Calculated properties

crystal & space group & case & method & remark & result & expt. \\
\hline
orthorhombic BaUCuAs3 & Cmcm & - & r2SCAN+rVV10 & - & occupied Cu 3d band centre relative to the VBM -2.93 eV; 4s orbital population per As atom (occupied states) 1.6; occupied As 4s band centre relative to the VBM -10.17 eV; 4p orbital population per As atom (occupied states) 3.8; occupied As 4p band centre relative to the VBM -2.20 eV & - \\
tetragonal Au2Cu2SnSb & I4mm & -1% (001) biaxial strain & GGA-PBEsol & - & lowest zone-centre optic mode frequency (negative when imaginary) 38.58 cm^-1 & - \\
monoclinic HfSnSe4 & C2/m & absolute temperature 300 K & r2SCAN+rVV10 & - & phononic part of the thermal conductivity 2.9 W m-1 K-1; k_L (no isotope scattering) 2.9 W m-1 K-1; lattice thermal conductivity at a crystallite size of 100 nm 1.8 W m-1 K-1; lattice contribution to the thermal diffusivity 1.9 mm²/s; volumetric specific heat at constant volume 1.51 MJ/(m³ K); heat-capacity-weighted anharmonic linewidth-to-frequency ratio in percent 4.2 & - \\
Ba2Sn0.389Zr0.611O4 & I4/mmm & substitutionally disordered alloy & r²SCAN & - & mean first-shell distance R for Sn–O pairs 2.08 Å; mean first-shell distance R for Zr–O pairs 2.10 Å & - \\
FrVTeO6 & Imma & - & r2SCAN + SOC & - & VB spin splitting 0.00 meV; VB spin-splitting coefficient α 0.00 eV Å; energy separation of the spin-split conduction bands 0.00 meV; spin-splitting parameter α of the conduction band 0.00 eV Å & - \\
hexagonal ordered Hf0.5Zr0.5Pt2Al & P-6m2 & - & r²SCAN & - & Hf-5d N(E_F) per eV per Hf atom 0.70; Zr-4d N(E_F) per eV per Zr atom 0.74; Pt-5d N(E_F) per eV per Pt atom 0.17; Al-3p N(E_F) per eV per Al atom 0.55 & - \\
tetragonal ReAlSi & P4/nmm & - & GGA-PBEsol & - & average volume per atom 13 A^3/atom & - \\
triclinic Ca(H2SO4)2(HSO4)2 & P-1 & - & HSE & - & computed smallest valence-to-conduction band separation at the same k-point 8.09 eV; computed E_g (with SOC) 8.08 eV & - \\
tetragonal VSb2 & I4/mcm & -3% (110) biaxial strain & GGA-PBEsol & - & electronic density of states near the Fermi level (within about 0.2 eV) 0.762 states/eV per atom; energy relative to the unstrained structure 28.35 meV atom⁻¹; avg. in-plane stress (+ = tension) -8.348 GPa & - \\
EuTiSiO5 & C2/c & - & r²SCAN & - & d_NN(Si–O) 1.64 Å; d_NN(Ti–O) 1.87 Å; d_NN(Eu–O) 2.36 Å & - \\
tetragonal Bi16O25 & I-42m & - & r²SCAN & - & average QTAIM charge of Bi 1.92 e; average QTAIM charge of O -1.23 e & - \\
cubic Mn2FeSi & F-43m & - & r²SCAN & - & computed energy gap 0.0 eV & - \\
trigonal In2CN2O2 & P-3m1 & - & r²SCAN & - & incompressibility 148 GPa & - \\
hexagonal Nd3CuGeS7 & P63 & (11-20) facet, Nd-terminated, with NdS beneath & r²SCAN & 4f levels left out & occupied surface-state level above the bulk VBM 0.44 eV; depth of empty surface states below the conduction band minimum 0.54 eV; mean of the two principal surface stresses (tension positive) 0.3 N/m & - \\
spinel ZnGa2O4 & Fd-3m & interstitial O & r2SCAN with HSE06 band edges & - & PL band width W(300 K) for electron capture by the +1 state 0.77 eV & - \\
tetragonal ordered In0.2Ga0.4Al0.4Sb & I-4m2 & - & TASK & - & direction-averaged hole mass m_h (harmonic mean) 0.149 m_e & - \\
cubic Bi2Se3 & Fd-3m & - & r2SCAN+D4 & - & shear modulus of elasticity 3 GPa; tensile modulus 8 GPa & Bi2Se3 (R-3m): Young's modulus = 110.2 GPa (Se-deficient, Bi-rich, c-axis-oriented film on InP(111), nanoindentation) \\
tetragonal Sr2Cu3O4Br2 & I4/mmm & - & r2SCAN+U & - & μ_0M 0.058 T & - \\
tetragonal SnC9Si2 & P-4m2 & - & GGA-PBEsol & - & electronic density of states near the Fermi level (within about 0.4 eV) 0.102 states/eV per atom & - \\
cubic Ce4Si3 & I-43d & - & r2SCAN+rVV10 & - & heat of formation -0.6 eV/atom & - \\
rhombohedral ordered Ge0.25Si0.75 & R-3 & - & r²SCAN & - & incompressibility 85 GPa & - \\
monoclinic ZrPdAu4 & C2/m & - & r²SCAN & - & Zr-4d N(E_F) per eV per Zr atom 0.74; Pd-4d N(E_F) per eV per Pd atom 0.23; Au-5d N(E_F) per eV per Au atom 0.058 & - \\
trigonal Ti4CuAl5 & P3m1 & substitutional Zn on the Al site (site 4 of 5), 1 out of 20 & r2SCAN+D3(BJ)-ATM & - & ΔE_sub 0.5 eV & - \\
triclinic Si3BP5 & P1 & - & r2SCAN+rVV10 & - & heat of formation -0.1 eV/atom & - \\
monoclinic RhSbS4 & C2/m & absolute temperature 300 K & r2SCAN+rVV10 & - & κ_L along a 3.7 W m-1 K-1; b-axis lattice thermal conductivity 41 W m-1 K-1; κ_ph ∥ c 36 W m-1 K-1 & - \\
hexagonal SnHgSeTe & P63mc & - & r2SCAN+rVV10 & doubtful & conduction-band effective mass 0.30 m_e & - \\
RaTiSi2O7 & P-1 & - & r²SCAN & - & 3d orbital population per Ti atom (occupied states) 2.1; occupied Ti 3d band centre relative to the VBM -2.41 eV; 3p orbital population per Si atom (occupied states) 0.9; occupied Si 3p band centre relative to the VBM -4.60 eV; 2p orbital population per O atom (occupied states) 5.1; occupied O 2p band centre relative to the VBM -2.39 eV & - \\
tetragonal Ga4SnSb2Te & I-4 & - & HSE & - & computed energy gap 0.6 eV & - \\
tetragonal LiRh2Si2 & P4/mbm & - & r²SCAN & - & DOS(E_F) 0.21 per eV per atom & - \\
amorphous germanium-tellurium-selenium-sulfur (41 at.% Ge, 19 at.% Te, 18 at.% Se and 22 at.% S) & - & - & r2SCAN with HSE06's shift & a learned potential made the glass; this method failed a lab check: Tauc gap, between like materials & computed Tauc gap 0.793 eV & - \\
FrBr2 & I4/mmm & - & r2SCAN+rVV10 & - & heat of formation -1.3 eV/atom & - \\
orthorhombic AuSbSe & Pmn21 & - & HSE & - & computed E_g (with SOC) 0.00 eV & - \\